Computed values

| compound | space group | system | theory | remark | result |
|---|---|---|---|---|---|
| tetragonal Zr2Co2In | P4/mbm | (110) surface plane, terminated by a half-occupied layer of In over Zr | r2SCAN meta-GGA | - | site-projected magnetic moment of the outermost Co atoms 1.64 μ_B |
| cubic CaCu3O4 | Pm-3n | (110) surface plane, terminated by a half-occupied layer of CuO2 over Cu | r2SCAN meta-GGA | - | site-projected magnetic moment of the outermost Cu atoms 0.45 μ_B |
| monoclinic Ti3Te4 | C2/m | (20-1) surface plane, terminated by Te over Te and Ti | r2SCAN+rVV10 | - | site-projected magnetic moment of the outermost Ti atoms 0.63 μ_B |
| orthorhombic VRh | Cmmm | (110) surface plane, terminated by V over Rh | r2SCAN meta-GGA | - | site-projected magnetic moment of the outermost V atoms 1.43 μ_B |
| MnSO4 | Cmcm | (110) surface, ending in half a plane of Mn over O | r2SCAN+U | - | site-projected magnetic moment of the outermost Mn atoms 4.04 μ_B |
| cubic ZrCo4Zn | F-43m | (100) surface plane, terminated by a half-occupied layer of Zn over 2 Co | r2SCAN meta-GGA | - | site-projected magnetic moment of the outermost Co atoms 1.80 μ_B; site-projected magnetic moment of the outermost Zr atoms 0.43 μ_B |
| monoclinic FeNi3 | C2/m | (001) surface plane, terminated by a half-occupied layer of Ni over Ni and Fe | r2SCAN meta-GGA | - | site-projected magnetic moment of the outermost Ni atoms 0.86 μ_B; site-projected magnetic moment of the outermost Fe atoms 3.05 μ_B |
| monoclinic Ba2VS4 | P2_1/m | (10-1) surface plane, terminated by Ba over S | r2SCAN+rVV10 | - | site-projected magnetic moment of the outermost V atoms 0.82 μ_B |
| orthorhombic BaCuV2O7 | Pnma | (100) surface plane, terminated by Ba over 2 O | r2SCAN meta-GGA | - | site-projected magnetic moment of the outermost Cu atoms 0.68 μ_B |
| rhombohedral CoPtF6 | R-3 | (01-12) surface plane, terminated by F over 2 F | r2SCAN+U | - | site-projected magnetic moment of the outermost Co atoms 2.60 μ_B |
| tetragonal Ti2Co2Ir2GaAl | P-4m2 | (001) surface plane, terminated by a half-occupied layer of TiGa over CoIr | r2SCAN meta-GGA | - | site-projected magnetic moment of the outermost Co atoms 1.58 μ_B |
| NbCoB2 | Pnma | (001) surface, ending in B over Nb | r2SCAN meta-GGA | - | site-projected magnetic moment of the outermost Co atoms 1.56 μ_B |
| monoclinic Gd2MoO6 | - | (110) surface plane, terminated by O over O, O, Mo, 2 O, Gd and O | r2SCAN meta-GGA | - | site-projected magnetic moment of the outermost Gd atoms 6.78 μ_B |
| cubic Ba2MnTeO6 | Fm-3m | (100) surface plane, terminated by a half-occupied layer of Ba over O | r2SCAN+U | - | site-projected magnetic moment of the outermost Mn atoms 4.04 μ_B |
| orthorhombic Gd2OSe2 | Pnma | (001) surface plane, terminated by Se over Gd, Gd, O, Se and Se | r2SCAN meta-GGA | - | site-projected magnetic moment of the outermost Gd atoms 6.81 μ_B |
| MnWO3 | R-3 | (0001) surface, ending in Mn over 3 O | r2SCAN+U | - | site-projected magnetic moment of the outermost Mn atoms 3.85 μ_B; site-projected magnetic moment of the outermost W atoms 0.90 μ_B |
| monoclinic Er2Fe2Si2C | C2/m | (001) surface plane, terminated by Si over Fe | r2SCAN meta-GGA | 4f moments left out | site-projected magnetic moment of the outermost Fe atoms 1.58 μ_B |
| cubic MnTiF6 | Fm-3m | (110) surface plane, terminated by 2 F over MnTiF2 | r2SCAN+U | - | site-projected magnetic moment of the outermost Mn atoms 4.10 μ_B |
| LaMnSi | P4/nmm | (001) surface, ending in La over Si | r2SCAN meta-GGA | - | site-projected magnetic moment of the outermost Mn atoms 3.56 μ_B |
| triclinic BaCoP2O7 | P-1 | (010) surface plane, terminated by O over O and O | r2SCAN+U | - | site-projected magnetic moment of the outermost Co atoms 2.59 μ_B |
| orthorhombic PuMoB4 | Pbam | (100) surface plane, terminated by B (out of PuMoB2) over B, PuMoB (out of PuMoB2) and B | r2SCAN meta-GGA | - | site-projected magnetic moment of the outermost Pu atoms 4.56 μ_B |
| hexagonal ScZrIn | P6_3/mmc | (10-10) surface plane, terminated by ScIn over 2 Zr | r2SCAN meta-GGA | - | site-projected magnetic moment of the outermost Zr atoms 0.51 μ_B |
| LuTiSi | P4/nmm | (100) surface, ending in LuTiSi over LuTiSi | r2SCAN meta-GGA | - | site-projected magnetic moment of the outermost Ti atoms 0.82 μ_B |
| tetragonal Pr5GeSi2 | I4/mcm | (001) surface plane, terminated by a half-occupied layer of Ge over 2 Pr | r2SCAN meta-GGA | 4f moments left out | site-projected magnetic moment of the outermost Pr atoms 0.09 μ_B |
| monoclinic Zn2MnPd2O8 | C2/m | (31-1) surface plane, terminated by O over O and PdO | r2SCAN meta-GGA | - | site-projected magnetic moment of the outermost Mn atoms 2.31 μ_B |
| spinel MnSc2Se4 | - | (111) surface plane, terminated by a half-occupied layer of Sc over Mn | r2SCAN meta-GGA | - | site-projected magnetic moment of the outermost Mn atoms 4.22 μ_B |
| monoclinic FeTaTe3 | P2_1/m | (101) surface plane, terminated by Te over Te and Ta | r2SCAN+rVV10 | - | site-projected magnetic moment of the outermost Ta atoms 0.26 μ_B; site-projected magnetic moment of the outermost Fe atoms 2.81 μ_B |
| orthorhombic MnGaSe3 | Pnma | (100) surface plane, terminated by Se over Se and Mn | r2SCAN meta-GGA | - | site-projected magnetic moment of the outermost Mn atoms 4.03 μ_B |
| cubic Ni2TiO4 | Fd-3m | (110) surface plane, terminated by a half-occupied layer of NiO2 over NiTiO2 | r2SCAN+U | - | site-projected magnetic moment of the outermost Ni atoms 1.62 μ_B |
| Ba3Ru2IrO9 | R-3m | (01-12) surface, ending in half a plane of O over BaO | r2SCAN meta-GGA | - | site-projected magnetic moment of the outermost Ru atoms 1.00 μ_B |
| full-Heusler Co2VSn | - | (111) surface plane, terminated by a half-occupied layer of V over Co | r2SCAN meta-GGA | - | site-projected magnetic moment of the outermost V atoms 2.16 μ_B; site-projected magnetic moment of the outermost Co atoms 0.71 μ_B |
| orthorhombic NbMoO4 | Cmmm | (111) surface plane, terminated by 2 O over NbMo | r2SCAN+U | - | site-projected magnetic moment of the outermost Mo atoms 1.59 μ_B |